Calculations on LaNbSi in I4/mmm, no. 139 with r2SCAN yield a largest spin moment within a sphere of 0.08 μB.
Calculations on CoGePt in F-43m, no. 216 with PBEsol yield a lowest optical phonon at the zone centre (negative if imaginary) of 200.2 cm⁻¹.
With PBE0@PBE, we obtain for a sheet of Ga2SeS in R3m (2 layers) (remark: doubtful) a surface electron affinity of 3.01 eV.
With r2SCAN, we obtain for Ge3Sr2 in Cmcm, no. 63 a plasma frequency of 3.29 eV, a rms Fermi velocity of 5.04 ×10⁵ m/s, a resistivity times mean free path of 25.3 ×10⁻¹⁶ Ω m², a lowest plasma frequency of 1.95 eV, a highest plasma frequency of 4.44 eV and a resistivity times mean free path along best axis of 14.6 ×10⁻¹⁶ Ω m².
With LDA, we obtain for Ga2LaMgNi2 in P-3m1, no. 164 (+2.4% isotropic strain within the (0001) plane) a density of states within about 0.2 eV of the Fermi level of 0.634 states/eV per atom and a mean in-plane stress, positive in tension of 4.862 GPa.
With MS0, we obtain for Al2Y3Zn4 in C2/m, no. 12 a computed band gap of 0.00 eV.
With r2SCAN+U, we obtain for BaCa2F8V in P2/m, no. 10 an electrons per atom (filled shells, Ba 5p) of 5.9, a band centre from the valence band top (filled shells, Ba 5p) of -12.87 eV, an electrons per atom (filled shells, V 3d) of 3.3, a band centre from the valence band top (filled shells, V 3d) of -0.87 eV, an electrons per atom (filled shells, F 2p) of 5.7 and a band centre from the valence band top (filled shells, F 2p) of -5.95 eV.
With PBEsol, we obtain for Ru4Sc3V(110) in P4/mmm, no. 123 (6.6-Å-thick slab) a work function of 4.34 eV.
Calculations on AgLa2LiO2S2 in P-4m2, no. 115 with r2SCAN yield a hole mass (harmonic mean over directions) of 0.711 m_e.
With r2SCAN, we obtain for NiAl2 in I4/mcm a quadrupole coupling size (Al) of 9.14 MHz and a highest NQR line (Al) of 2.55 MHz.
Calculations on C2CuHf4In in P-6m2, no. 187 with r2SCAN yield a plasma frequency of 3.53 eV, a rms Fermi velocity of 3.64 ×10⁵ m/s, a resistivity times mean free path of 16.5 ×10⁻¹⁶ Ω m², a lowest plasma frequency of 1.89 eV, a highest plasma frequency of 4.11 eV and a resistivity times mean free path along best axis of 12.4 ×10⁻¹⁶ Ω m².
With r2SCAN, we obtain for EuRu4Sb12 in Im-3 a site moments (Eu) of 6.87 μB and a site moments (Ru) of -0.08 μB.
Calculations on the YSF(10-10)/CaS(100) interface with r2SCAN+rVV10 yield a work of separation of 0.363 J/m², a shortest distance across of 2.73 Å and an interface dipole of 0.431 eV.
With LDA, we obtain for CuPt2W in P4/mmm, no. 123 a lowest optical phonon at the zone centre (negative if imaginary) of 105.6 cm⁻¹.
Calculations on Ca2CdPt2 in Immm, no. 71 with r2SCAN yield a plasma frequency of 4.97 eV, a rms Fermi velocity of 7.04 ×10⁵ m/s, a resistivity times mean free path of 15.0 ×10⁻¹⁶ Ω m², a lowest plasma frequency of 4.27 eV, a highest plasma frequency of 5.47 eV and a resistivity times mean free path along best axis of 12.0 ×10⁻¹⁶ Ω m².
With r2SCAN+rVV10, we obtain for Ag2ClI in I-42d, no. 122 a distance to the next valence band of 0.00 eV.
Calculations on BaBr6Cs2Mn in Fm-3m, no. 225 with r2SCAN+U+rVV10 yield a nearest neighbours (Mn–Br) of 2.67 Å, a nearest neighbours (Ba–Br) of 3.09 Å and a nearest neighbours (Cs–Br) of 4.08 Å.
Calculations on the (131) surface of Zn8ScIn8Al7O32 in Fmm2 with r2SCAN yield a surface energy of 1.44 J/m².
Calculations on antiperovskite Mn4N in Pm-3m with mBEEF yield a magnetic moment of 2.83 μB per atom. In experiments on it, the saturation moment per atom is 0.2 μB (0 K).
With r2SCAN+rVV10, we obtain for Au2Sb2Te in Cmc2_1, no. 36 (remark: metallic, and in good metals electrons carry most of the heat) a bulk over shear modulus of 5.25, a longitudinal sound speed of 3.04 km/s, a transverse sound speed of 1.18 km/s, a mean sound speed of 1.34 km/s, a Debye temperature of 136 K and a minimum lattice thermal conductivity of 0.35 W/(m K).
Calculations on BrCs2IK2O in I4mm, no. 107 (with the lattice vectors of Cs2Rb2OIBr) with PBEsol yield a lowest optical phonon at the zone centre (negative if imaginary) of 29.47 cm⁻¹, a mean electronic relative permittivity of 2.920 and a long-wavelength refractive index (mean over directions) of 1.709.
With HSE06, we obtain for I4InRb3 in Cmmm, no. 65 a computed least direct gap of 3.70 eV, a computed band gap with spin-orbit coupling of 3.59 eV and a computed least direct gap with spin-orbit coupling of 3.59 eV.
Calculations on Ca2Ru2Ga3 in C2/m with r2SCAN yield a volume of 19.7 Å³ per atom.
Calculations on InPdSc2 in P4/mmm, no. 123 with r2SCAN yield a unscreened plasma energy of free electrons of 4.48 eV, a least unscreened plasma energy over polarisations of 4.34 eV, a lowest plasmon of 12.27 eV, a sunlight absorbed by an opaque piece of 48 %, a daylight through a 10 nm film of 39 % and a width of hyperbolic range of 0.00 eV.
With r2SCAN+U, we obtain for BaLaNiO6Ru in I-4, no. 82 a computed least direct gap slope with log volume of -0.12 eV, a log moment slope with log volume of 0.13 and a hydrostatic bulk modulus of 161 GPa.
With r2SCAN, we obtain for K3NaRu2O8 in C2/c (remark: without LO-TO splitting) a highest zone-center phonon of 877 cm⁻¹.
With r2SCAN, we obtain for CrIr6Mo in P4/mmm, no. 123 a magnetic moment of 0.28 μB per atom.
Calculations on Cs2SeS2 in Cmc21 (-2% uniaxial strain along [001]) with HSE06 yield a lattice constant a of 7.910 Å, a lattice constant b of 11.23 Å, a lattice constant c of 8.167 Å, a density of 3.745 g/cm³, a mean distance to the nearest neighbour of 2.745 Å and a shortest distance from S to its first shell of neighbours of 2.214 Å.
Calculations on BaGe3Te4 in Pm, no. 6 (+1.5% isotropic strain within the (100) plane) with B3LYP yield a computed smallest direct gap of 1.448 eV.
With r2SCAN+rVV10, we obtain for BaCuTe3Y in Cmcm, no. 63 a highest phonon frequency of 200 cm-1, a highest longitudinal phonon frequency at gamma of 200 cm-1, a mean phonon frequency of 103 cm-1, a Debye temperature of the mean phonon frequency of 197 K, a widest phonon gap of 0 cm-1 and a zero point energy of 19.1 meV/atom.
With r2SCAN, we obtain for Ba2GaSn3 in P3m1, no. 156 a shear modulus of 26 GPa and a Young's modulus of 63 GPa.
Calculations on BaGaGeSr in Amm2, no. 38 with r2SCAN yield an interband ε2 (3 eV) of 13 and an interband ε2 (5 eV) of 5.3.